DFT results

1. monoclinic Hf1 Nb1 O4 in P2_1/m: DFT (PBE) unit cell volume 134.7 Å³, number of formula units Z 2